First-principles data

DFT-r2SCAN gives the SnIn(010) surface in C2/m (d_slab = 8.4 Å) a WF of 4.01 eV.